Calculated properties

Calculations on FrMoCl6 [#15] with r2SCAN+U+rVV10 yield a unit-cell volume of 909.1 Å³, a number of atoms in the cell of 32 and a volume per atom of 28.41 Å³.
With DFT-r2SCAN, we obtain for CaCuP [#194] a unit cell volume (Z = 2) of 109.9 Å³.
With DFT-r2SCAN, we obtain for Zr3Rh2IrSn3 [#189] a unit-cell volume of 172.6 Å³ and a number of formula units Z of 1.
Calculations on delta′-LiAl3 with CHGNet 0.3.0 (machine-learned potential) yield a unit cell volume (4 atoms) of 65.27 Å³ and a volume per atom of 16.32 Å³.
Calculations on AgBiO2 [P21/m] with DFT-r2SCAN yield a volume of the conventional unit cell (Z = 2) of 143.2 Å³.
Calculations on NbPt2Co [#123] with DFT-HSE06 yield a cell volume V (4 atoms) of 56.87 Å³.
With PET-OMat-S (machine-learned potential), we obtain for face-centered cubic elemental lithium a volume of the conventional unit cell of 80.34 Å³ and a number of atoms in the cell of 4.
Calculations on LiMg7 [#187] with DFT-r2SCAN yield a unit cell volume (8 atoms) of 177.0 Å³.
Calculations on K2CrNp2Se6 [#12] with r2SCAN+rVV10 yield a volume of the conventional unit cell of 650.3 Å³, a number of atoms in the cell of 22 and a volume per atom of 29.56 Å³.
Calculations on antifluorite dimagnesium germanide with DFT-r2SCAN yield a unit cell volume (Z = 4) of 256.3 Å³.
With TM, we obtain for CsInO2 [#160] a conventional cell volume (hexagonal axes) of 204.9 Å³, a number of atoms in the cell of 12 and a volume per atom of 17.08 Å³.
With SevenNet-0 (machine-learned potential), we obtain for Pb2ZnSe2Te [I-4m2] a cell volume V (12 atoms) of 428.7 Å³.
With r2SCAN+U, we obtain for YNiNbO5 [C2/m] a conventional cell volume of 1854 Å³, a number of atoms in the cell of 160 and a volume per atom of 11.59 Å³.
With PBE+D3, we obtain for GaBAsSb [#160] a volume of the conventional unit cell (hexagonal axes, 12 atoms) of 250.8 Å³ and a volume per atom of 20.90 Å³.
Calculations on Sc2Ge2Se5 [#164] with DFT (LDA) yield a unit cell volume of 197.7 Å³, a number of formula units Z of 1 and a volume per atom of 21.97 Å³.
With DFT-PBEsol, we obtain for Ca2FeMoO6 [#123] (remark: doubtful) a unit cell volume (Z = 1) of 114.9 Å³.
With PET-OMAD-S (machine-learned potential), we obtain for tetragonal zirconium oxide sulfide [#129] a conventional cell volume (Z = 2) of 80.48 Å³.
With DFT (LDA), we obtain for Ta4C2SiGe [#187] a cell volume V of 108.6 Å³ and a number of formula units Z of 1.
With PET-OMat-S (machine-learned potential), we obtain for distrontium iridium tetroxide [#139] a cell volume of 199.4 Å³, a number of formula units Z of 2 and a volume per atom of 14.24 Å³.
With DFT (LDA), we obtain for In5AlP4Sb2 [#156] a cell volume V of 324.5 Å³, a number of formula units Z of 1 and a volume per atom of 27.04 Å³.
With DFT (LDA), we obtain for FeCr2Se4 [#12] a conventional cell volume of 209.1 Å³ and a number of atoms in the cell of 14.
Calculations on WOF4 [P-1] with HSEsol (remark: it relaxed far from the starting structure) yield a cell volume V (24 atoms) of 444.2 Å³.
Calculations on VFe3 [#223] with DFT-PBEsol (remark: doubtful) yield a unit cell volume of 91.07 Å³ and a number of atoms in the cell of 8.
With r2SCAN+U, we obtain for lead nickelate [#148] a unit cell volume (hexagonal axes) of 360.3 Å³ and a number of atoms in the cell of 30.